Calculations on ZnHfO3 (R3c) with WC yield a computed direct gap Eg,dir of 3.495 eV.
With r2SCAN, we obtain for CuPtSi (F-43m) a PDOS(EF) of platinum 5d orbitals per eV per atom of Pt of 0.35, a PDOS(EF) of copper 3d orbitals per eV per atom of Cu of 0.13 and a PDOS(EF) of silicon 3p orbitals per eV per atom of Si of 0.45.
With r2SCAN+U shifted to the HSE06 gap, we obtain for FeSeO4·H2O (C2/c) a n (λ = 589 nm, E at 56° to c) of 1.74, a refractive index nb at 589 nm of 1.78 and a n (λ = 589 nm, E at 29° to a) of 1.85.
With HSE06, we obtain for a randomly substituted solid solution of Zn0.25Mg0.75GeP2 (I-42d) a conduction band edge near k = (0.14, 0, 1) relative to the VBM of 2.12 eV and an Eg to the CB edge at the BZ-boundary k-point (0.5, 0.5, 0) of 2.32 eV.